Calculations on HfSiC2 (P-4m2, No. 115) with GGA-PBEsol yield a cell volume of 51.73 Å³, a number of formula units Z of 1 and a volume per atom of 12.93 Å³. With BEEF-vdW, we obtain for intermetallic Li7Pt2 (P-31m, No. 162) a unit-cell volume (9 atoms) of 141.3 Å³ and a volume per atom of 15.70 Å³. Calculations on intermetallic TiAl (P-6m2, No. 187) with EAM (force field) yield a unit cell volume (Z = 1) of 35.23 Å³. Calculations on AlClI2 (P1) with r2SCAN+D3(BJ) yield a unit cell volume of 257.2 Å³ and a number of atoms in the cell of 8.